compound	space group	method	result
Ca4Sb3	I-43d	r²SCAN+rVV10	Ca-3d N(E_F) per eV per Ca atom 0.31; Sb-5s N(E_F) per eV per Sb atom 0.006; Sb-5p N(E_F) per eV per Sb atom 1.25
CuMnTe4	P2/m	r²SCAN+rVV10	Cu-3d N(E_F) per eV per Cu atom 0.16; Mn-3d N(E_F) per eV per Mn atom 0.48; Te-5s N(E_F) per eV per Te atom 0.015; Te-5p N(E_F) per eV per Te atom 0.50
Hf3Rh2Al3	P-62m	r²SCAN	Hf-5d N(E_F) per eV per Hf atom 0.48; Rh-4d N(E_F) per eV per Rh atom 0.30; Al-3p N(E_F) per eV per Al atom 0.25
ZrPtAl5	P4/mmm	r²SCAN	Zr-4d N(E_F) per eV per Zr atom 0.67; Pt-5d N(E_F) per eV per Pt atom 0.12; Al-3p N(E_F) per eV per Al atom 0.19